[r²SCAN+rVV10] InPSe3S [P1, no. 1]: S_vib at 50 K = 36.0 J/(mol K), S_vib at 100 K = 85.8 J/(mol K), S_vib at 200 K = 160.2 J/(mol K), S_vib at 298 K = 211.8 J/(mol K), S_vib at 600 K = 310.8 J/(mol K), S_vib at 1000 K = 386.4 J/(mol K)
[PBEsol+DMFT] NiAl2 [Immm, no. 71]: γ = 2.373 mJ/(mol K²)
[PBEsol+DMFT] Co3N [P6322], +0.75% uniaxial strain along [0001]: γ = 44.84 mJ/(mol K²)
[r2SCAN] ErRh3B2 [P6/mmm, no. 191]: E_above_hull = 0.0 meV/atom, DOS at the Fermi level = 0.36 per eV per atom, γ_bare = 5.10 mJ/(mol K²), D_calc = 10.65 g/cm3
[r2SCAN] Sc2NiPd [P4/mmm]: E_above_hull = 1 meV/atom, crystal binding energy relative to isolated atoms = 4.89 eV per atom, DOS at the Fermi level = 0.61 per eV per atom, γ_bare = 5.80 mJ/(mol K²), D_calc = 6.33 g/cm3
[r2SCAN] La3Nb2N6 [I4/mmm, no. 139]: E_above_hull = 0.0 meV/atom, crystal binding energy relative to isolated atoms = 6.41 eV per atom, DOS at the Fermi level = 0.17 per eV per atom, γ_bare = 4.5 mJ/(mol K²), D_calc = 6.81 g/cm3
[r2SCAN] Pd14AgSb [P4/mmm, no. 123]: E_above_hull = 4 meV/atom, crystal binding energy relative to isolated atoms = 4.05 eV per atom, DOS at the Fermi level = 1.17 per eV per atom, γ_bare = 44.3 mJ/(mol K²), D_calc = 11.65 g/cm3, heat of formation with spin-orbit effects included = -0.125 eV per atom
[r2SCAN] TiFeCuAl [F-43m, no. 216]: E_above_hull = 31 meV/atom, crystal binding energy relative to isolated atoms = 4.50 eV per atom, DOS at the Fermi level = 0.60 per eV per atom, γ_bare = 5.64 mJ/(mol K²), D_calc = 6.13 g/cm3
[r2SCAN] BaAg3In2 [Cmcm]: E_above_hull = 49 meV/atom, crystal binding energy relative to isolated atoms = 2.85 eV per atom, DOS at the Fermi level = 0.51 per eV per atom, γ_bare = 7.26 mJ/(mol K²), D_calc = 7.47 g/cm3
[r2SCAN] RhIrPt2 [P4/nmm, no. 129]: E_above_hull = 11 meV/atom, crystal binding energy relative to isolated atoms = 6.00 eV per atom, DOS at the Fermi level = 1.22 per eV per atom, γ_bare = 11.52 mJ/(mol K²), D_calc = 19.45 g/cm3, heat of formation with spin-orbit effects included = -0.014 eV per atom
[PBEsol+DMFT] TiCoSi [P-62m, no. 189]: γ = 7.488 mJ/(mol K²)
[r²SCAN+U] MgMo2O2(PO4)2 [P-1, no. 2]: CV,m at 50 K = 27 J/(mol K), CV,m at 100 K = 90 J/(mol K), CV,m at 200 K = 190 J/(mol K), CV,m at 298 K = 249 J/(mol K), CV,m at 600 K = 327 J/(mol K), CV,m at 1000 K = 356 J/(mol K)